Computed values

CuSiAsS in R3m; HSE06 with spin–orbit coupling; undoped conductivity over relaxation time (600 K) 0.00077 ×10¹⁸ per Ω m s; undoped conductivity over relaxation time (900 K) 0.035 ×10¹⁸ per Ω m s
SrP2 in P21/c; HSE06 with spin–orbit coupling; undoped conductivity over relaxation time (900 K) 0.00083 ×10¹⁸ per Ω m s
YAgSe2 in P-421m; HSE06 with spin–orbit coupling; undoped conductivity over relaxation time (a, 900 K) 3.2e-05 ×10¹⁸ per Ω m s; undoped conductivity over relaxation time (c, 900 K) 4.3e-05 ×10¹⁸ per Ω m s
Ba2InSbS5 in Cmc21; HSE06 with spin–orbit coupling; undoped conductivity over relaxation time (a, 900 K) 0.00022 ×10¹⁸ per Ω m s; undoped conductivity over relaxation time (b, 900 K) 1.4e-05 ×10¹⁸ per Ω m s; undoped conductivity over relaxation time (c, 900 K) 5.1e-05 ×10¹⁸ per Ω m s
IrSbSe4 in C2/m; r2SCAN with spin–orbit coupling (remark: The undoped crystal's own electrons and holes change the coefficient by 10 μV/K or more up to 10¹⁸ per cm³ at 600 K and up to 10¹⁹ at 900 K, and the second set's often at heavier doping and lower temperature too. Those values hang on the gap, and on giving electrons and holes the same relaxation time. r2SCAN usually makes a gap too narrow. HSE06 gives these bands a gap of 0.95 eV); undoped conductivity over relaxation time (best conducting, 300 K) 2.8e-05 ×10¹⁸ per Ω m s; undoped conductivity over relaxation time (best conducting, 600 K) 0.037 ×10¹⁸ per Ω m s; undoped conductivity over relaxation time (best conducting, 900 K) 0.46 ×10¹⁸ per Ω m s; undoped conductivity over relaxation time (second, 300 K) 1.1e-05 ×10¹⁸ per Ω m s; undoped conductivity over relaxation time (second, 600 K) 0.017 ×10¹⁸ per Ω m s; undoped conductivity over relaxation time (second, 900 K) 0.32 ×10¹⁸ per Ω m s
Ag2W2O7 in P-1; r2SCAN with spin–orbit coupling; undoped conductivity over relaxation time (best conducting, 900 K) 0.00065 ×10¹⁸ per Ω m s; undoped conductivity over relaxation time (second, 900 K) 9.8e-05 ×10¹⁸ per Ω m s; undoped conductivity over relaxation time (third, 900 K) 5.7e-05 ×10¹⁸ per Ω m s
BaAl2Ge2 in Pnma; r2SCAN with spin–orbit coupling (remark: The undoped crystal's own electrons and holes change the coefficient by 10 μV/K or more up to 10²⁰ per cm³ at 300 K, up to 10²⁰ at 600 K and up to 10²⁰ at 900 K, and the second set's often at heavier doping and lower temperature too. Those values, of which some even have their sign reversed, hang on the overlap, and on giving electrons and holes the same relaxation time. r2SCAN can close a real gap. HSE06 gives these bands no gap); undoped conductivity over relaxation time (c, 300 K) 3.6 ×10¹⁸ per Ω m s; undoped conductivity over relaxation time (c, 600 K) 5.7 ×10¹⁸ per Ω m s; undoped conductivity over relaxation time (c, 900 K) 8.2 ×10¹⁸ per Ω m s
D022 NbAl3 in I4/mmm; r2SCAN with spin–orbit coupling (remark: The undoped crystal's own electrons and holes change the coefficient by 10 μV/K or more up to 10²¹ per cm³ at 300 K, up to 10²¹ at 600 K and up to 10²¹ at 900 K, and the second set's often at heavier doping and lower temperature too. Those values hang on the overlap, and on giving electrons and holes the same relaxation time. HSE06 gives these bands no gap); undoped conductivity over relaxation time (300 K) 47 ×10¹⁸ per Ω m s; undoped conductivity over relaxation time (600 K) 51 ×10¹⁸ per Ω m s; undoped conductivity over relaxation time (900 K) 56 ×10¹⁸ per Ω m s
Cd4TeS3 in R3m; HSE06 with spin–orbit coupling; undoped conductivity over relaxation time (a, 300 K) 0.0011 ×10¹⁸ per Ω m s; undoped conductivity over relaxation time (a, 600 K) 0.091 ×10¹⁸ per Ω m s; undoped conductivity over relaxation time (a, 900 K) 0.47 ×10¹⁸ per Ω m s; undoped conductivity over relaxation time (c, 300 K) 0.00064 ×10¹⁸ per Ω m s; undoped conductivity over relaxation time (c, 600 K) 0.055 ×10¹⁸ per Ω m s; undoped conductivity over relaxation time (c, 900 K) 0.29 ×10¹⁸ per Ω m s
WMoSe4 in P-6m2; r2SCAN with spin–orbit coupling (remark: The undoped crystal's own electrons and holes change the coefficient by 10 μV/K or more up to 10¹⁸ per cm³ at 900 K, and the second set's often at heavier doping and lower temperature too. Those values hang on the gap, and on giving electrons and holes the same relaxation time. r2SCAN usually makes a gap too narrow. HSE06 gives these bands a gap of 1.27 eV); undoped conductivity over relaxation time (600 K) 0.00076 ×10¹⁸ per Ω m s; undoped conductivity over relaxation time (900 K) 0.032 ×10¹⁸ per Ω m s
scrutinyite (PbO2); r2SCAN with spin–orbit coupling (remark: The undoped crystal's own electrons and holes change the coefficient by 10 μV/K or more up to 10²¹ per cm³ at 300 K, up to 10²¹ at 600 K and up to 10²¹ at 900 K, and the second set's often at heavier doping and lower temperature too. Those values, of which some even have their sign reversed, hang on the overlap, and on giving electrons and holes the same relaxation time. r2SCAN can close a real gap); undoped conductivity over relaxation time (300 K) 3.2 ×10¹⁸ per Ω m s; undoped conductivity over relaxation time (600 K) 8.1 ×10¹⁸ per Ω m s; undoped conductivity over relaxation time (900 K) 14 ×10¹⁸ per Ω m s
Al3BC in P63/mmc; r2SCAN with spin–orbit coupling (remark: The undoped crystal's own electrons and holes change the coefficient by 10 μV/K or more up to 10¹⁸ per cm³ at 600 K and up to 10¹⁹ at 900 K, and the second set's often at heavier doping and lower temperature too. Those values hang on the gap, and on giving electrons and holes the same relaxation time. r2SCAN usually makes a gap too narrow. HSE06 gives these bands a gap of 0.99 eV); undoped conductivity over relaxation time (600 K) 0.012 ×10¹⁸ per Ω m s; undoped conductivity over relaxation time (900 K) 0.20 ×10¹⁸ per Ω m s
MgSiAsP in Cc; r2SCAN with spin–orbit coupling; undoped conductivity over relaxation time (best conducting, 900 K) 0.00044 ×10¹⁸ per Ω m s; undoped conductivity over relaxation time (second, 900 K) 0.00042 ×10¹⁸ per Ω m s; undoped conductivity over relaxation time (third, 900 K) 0.00041 ×10¹⁸ per Ω m s
Ti3B4 in Immm; HSE06 with spin–orbit coupling; undoped conductivity over relaxation time (c, 300 K) 220 ×10¹⁸ per Ω m s; undoped conductivity over relaxation time (c, 600 K) 230 ×10¹⁸ per Ω m s; undoped conductivity over relaxation time (c, 900 K) 240 ×10¹⁸ per Ω m s
AuAlTe2 in Ibam; r2SCAN with spin–orbit coupling; undoped conductivity over relaxation time (600 K) 0.00013 ×10¹⁸ per Ω m s; undoped conductivity over relaxation time (900 K) 0.0066 ×10¹⁸ per Ω m s
GeSiSe3 in C2/m; HSE06 with spin–orbit coupling; undoped conductivity over relaxation time (900 K) 0.00060 ×10¹⁸ per Ω m s
orthorhombic GeS in Pnma; r2SCAN with spin–orbit coupling; undoped conductivity over relaxation time (600 K) 2.6e-05 ×10¹⁸ per Ω m s; undoped conductivity over relaxation time (900 K) 0.0040 ×10¹⁸ per Ω m s
ZnGa2Te4 in P-42m; r2SCAN with spin–orbit coupling (remark: The undoped crystal's own electrons and holes change the coefficient by 10 μV/K or more up to 10¹⁸ per cm³ at 900 K, and the second set's often at heavier doping and lower temperature too. Those values hang on the gap, and on giving electrons and holes the same relaxation time. r2SCAN usually makes a gap too narrow. HSE06 gives these bands a gap of 1.08 eV); undoped conductivity over relaxation time (a, 600 K) 0.0026 ×10¹⁸ per Ω m s; undoped conductivity over relaxation time (a, 900 K) 0.066 ×10¹⁸ per Ω m s; undoped conductivity over relaxation time (c, 600 K) 0.0031 ×10¹⁸ per Ω m s; undoped conductivity over relaxation time (c, 900 K) 0.076 ×10¹⁸ per Ω m s
BiSb3Te6 in R3m; r2SCAN with spin–orbit coupling (remark: The undoped crystal's own electrons and holes change the coefficient by 10 μV/K or more up to 10¹⁹ per cm³ at 300 K, up to 10¹⁹ at 600 K and up to 10²⁰ at 900 K, and the second set's often at heavier doping and lower temperature too. Those values hang on the gap, and on giving electrons and holes the same relaxation time. r2SCAN usually makes a gap too narrow. HSE06 gives these bands a gap of 0.13 eV); undoped conductivity over relaxation time (a, 300 K) 0.52 ×10¹⁸ per Ω m s; undoped conductivity over relaxation time (a, 600 K) 3.1 ×10¹⁸ per Ω m s; undoped conductivity over relaxation time (a, 900 K) 6.8 ×10¹⁸ per Ω m s
RbAu3Se2 in P-3m1; r2SCAN with spin–orbit coupling; undoped conductivity over relaxation time (900 K) 0.0014 ×10¹⁸ per Ω m s
rhombohedral Bi in R-3m; r2SCAN with spin–orbit coupling (remark: The undoped crystal's own electrons and holes change the coefficient by 10 μV/K or more up to 10¹⁹ per cm³ at 300 K, up to 10²⁰ at 600 K and up to 10²⁰ at 900 K, and the second set's often at heavier doping and lower temperature too. Those values, of which some even have their sign reversed, hang on the overlap, and on giving electrons and holes the same relaxation time. r2SCAN can close a real gap. HSE06 gives these bands no gap); undoped conductivity over relaxation time (300 K) 4.7 ×10¹⁸ per Ω m s; undoped conductivity over relaxation time (600 K) 11 ×10¹⁸ per Ω m s; undoped conductivity over relaxation time (900 K) 20 ×10¹⁸ per Ω m s
rhombohedral AgBiSe2 in R-3m; HSE06 with spin–orbit coupling; undoped conductivity over relaxation time (a, 300 K) 0.0020 ×10¹⁸ per Ω m s; undoped conductivity over relaxation time (a, 600 K) 0.28 ×10¹⁸ per Ω m s; undoped conductivity over relaxation time (a, 900 K) 1.9 ×10¹⁸ per Ω m s; undoped conductivity over relaxation time (c, 300 K) 0.00099 ×10¹⁸ per Ω m s; undoped conductivity over relaxation time (c, 600 K) 0.13 ×10¹⁸ per Ω m s; undoped conductivity over relaxation time (c, 900 K) 0.92 ×10¹⁸ per Ω m s
BiSbTe3 in P21/m; HSE06 with spin–orbit coupling; undoped conductivity over relaxation time (third, 300 K) 0.0046 ×10¹⁸ per Ω m s; undoped conductivity over relaxation time (third, 600 K) 0.32 ×10¹⁸ per Ω m s; undoped conductivity over relaxation time (third, 900 K) 1.5 ×10¹⁸ per Ω m s
In2SeS2 in P-3m1; r2SCAN with spin–orbit coupling (remark: The undoped crystal's own electrons and holes change the coefficient by 10 μV/K or more up to 10¹⁸ per cm³ at 600 K and up to 10²⁰ at 900 K, and the second set's often at heavier doping and lower temperature too. Those values, of which some even have their sign reversed, hang on the gap, and on giving electrons and holes the same relaxation time. r2SCAN usually makes a gap too narrow. HSE06 gives these bands a gap of 1.02 eV); undoped conductivity over relaxation time (a, 600 K) 0.037 ×10¹⁸ per Ω m s; undoped conductivity over relaxation time (a, 900 K) 0.55 ×10¹⁸ per Ω m s; undoped conductivity over relaxation time (c, 600 K) 0.032 ×10¹⁸ per Ω m s; undoped conductivity over relaxation time (c, 900 K) 0.43 ×10¹⁸ per Ω m s
HgZnSeS in R3m; r2SCAN with spin–orbit coupling (remark: The undoped crystal's own electrons and holes change the coefficient by 10 μV/K or more up to 10¹⁸ per cm³ at 600 K and up to 10¹⁹ at 900 K, and the second set's often at heavier doping and lower temperature too. Those values hang on the gap, and on giving electrons and holes the same relaxation time. r2SCAN usually makes a gap too narrow. HSE06 gives these bands a gap of 1.18 eV); undoped conductivity over relaxation time (a, 600 K) 0.011 ×10¹⁸ per Ω m s; undoped conductivity over relaxation time (a, 900 K) 0.15 ×10¹⁸ per Ω m s; undoped conductivity over relaxation time (c, 600 K) 0.011 ×10¹⁸ per Ω m s; undoped conductivity over relaxation time (c, 900 K) 0.14 ×10¹⁸ per Ω m s
DyCuGe in P63mc; r2SCAN with spin–orbit coupling (remark: The undoped crystal's own electrons and holes change the coefficient by 10 μV/K or more up to 10²¹ per cm³ at 300 K, up to 10²¹ at 600 K and up to 10²¹ at 900 K, and the second set's often at heavier doping and lower temperature too. Those values, of which some even have their sign reversed, hang on the overlap, and on giving electrons and holes the same relaxation time. r2SCAN can close a real gap. In the DFT code and without spin-orbit coupling, HSE06 gives these bands no gap); undoped conductivity over relaxation time (300 K) 96 ×10¹⁸ per Ω m s; undoped conductivity over relaxation time (600 K) 98 ×10¹⁸ per Ω m s; undoped conductivity over relaxation time (900 K) 100 ×10¹⁸ per Ω m s
WGe2 in Pnma; r2SCAN with spin–orbit coupling (remark: The undoped crystal's own electrons and holes change the coefficient by 10 μV/K or more up to 10²¹ per cm³ at 300 K, up to 10²¹ at 600 K and up to 10²¹ at 900 K, and the second set's often at heavier doping and lower temperature too. Those values hang on the overlap, and on giving electrons and holes the same relaxation time. HSE06 gives these bands no gap); undoped conductivity over relaxation time (300 K) 40 ×10¹⁸ per Ω m s; undoped conductivity over relaxation time (600 K) 43 ×10¹⁸ per Ω m s; undoped conductivity over relaxation time (900 K) 46 ×10¹⁸ per Ω m s
anti-CdI2-type Ta2C; HSE06 with spin–orbit coupling; undoped conductivity over relaxation time (a, 300 K) 120 ×10¹⁸ per Ω m s; undoped conductivity over relaxation time (a, 600 K) 130 ×10¹⁸ per Ω m s; undoped conductivity over relaxation time (a, 900 K) 140 ×10¹⁸ per Ω m s; undoped conductivity over relaxation time (c, 300 K) 180 ×10¹⁸ per Ω m s; undoped conductivity over relaxation time (c, 600 K) 180 ×10¹⁸ per Ω m s; undoped conductivity over relaxation time (c, 900 K) 190 ×10¹⁸ per Ω m s
In3GaO6 in Cmc21; r2SCAN with spin–orbit coupling (remark: The undoped crystal's own electrons and holes change the coefficient by 10 μV/K or more up to 10¹⁸ per cm³ at 900 K, and the second set's often at heavier doping and lower temperature too. Those values hang on the gap, and on giving electrons and holes the same relaxation time. r2SCAN usually makes a gap too narrow. HSE06 gives these bands a gap of 2.24 eV); undoped conductivity over relaxation time (900 K) 0.0032 ×10¹⁸ per Ω m s
Pb2AuI7 in P-1; r2SCAN with spin–orbit coupling (remark: The undoped crystal's own electrons and holes change the coefficient by 10 μV/K or more up to 10¹⁸ per cm³ at 600 K and up to 10¹⁹ at 900 K, and the second set's often at heavier doping and lower temperature too. Those values, of which some even have their sign reversed, hang on the gap, and on giving electrons and holes the same relaxation time. r2SCAN usually makes a gap too narrow. HSE06 gives these bands a gap of 1.29 eV); undoped conductivity over relaxation time (600 K) 0.0036 ×10¹⁸ per Ω m s; undoped conductivity over relaxation time (900 K) 0.094 ×10¹⁸ per Ω m s
Ca2Bi2O7 in Imma; r2SCAN with spin–orbit coupling (remark: The undoped crystal's own electrons and holes change the coefficient by 10 μV/K or more up to 10¹⁹ per cm³ at 900 K, and the second set's often at heavier doping and lower temperature too. Those values, of which some even have their sign reversed, hang on the gap, and on giving electrons and holes the same relaxation time. r2SCAN usually makes a gap too narrow. HSE06 gives these bands a gap of 1.93 eV); undoped conductivity over relaxation time (a, 600 K) 0.00051 ×10¹⁸ per Ω m s; undoped conductivity over relaxation time (a, 900 K) 0.026 ×10¹⁸ per Ω m s; undoped conductivity over relaxation time (b, 600 K) 0.00061 ×10¹⁸ per Ω m s; undoped conductivity over relaxation time (b, 900 K) 0.030 ×10¹⁸ per Ω m s; undoped conductivity over relaxation time (c, 600 K) 0.00060 ×10¹⁸ per Ω m s; undoped conductivity over relaxation time (c, 900 K) 0.029 ×10¹⁸ per Ω m s
YAgOTe in P4/nmm; r2SCAN with spin–orbit coupling; undoped conductivity over relaxation time (900 K) 0.00052 ×10¹⁸ per Ω m s